orthorhombic ZnAc2O4 [Cmce] by DFT-r2SCAN => average volume per atom 15.0 Å3/atom
Si–30% Ge alloy with boron doping of 10^19.87 cm⁻³, grown at 900 °C under a hydrogen partial pressure of 10^0 bar and post-annealed at 625 °C by VASP (PBEsol with hybrid band edges) => log10 of the free hole concentration p in cm⁻³ 19.87, decimal logarithm of the compensation charge density in cm⁻³ 12.02, dopant supersaturation 0.250 eV
rhombohedral Ni4MnO5 [R-3m] by r2SCAN+U => average volume per atom 9.5 Å3/atom
cubic HgBeF2 [Fd-3m] by HSE06+D3 => computed E_gap 0.99 eV